First-principles data

cubic SnPb3Te4 (space group #221); PBEsol (remark: doubtful); average linear CTE at 300 K 21.55 ppm/°C; thermodynamic Grüneisen parameter γth at 300 K 2.409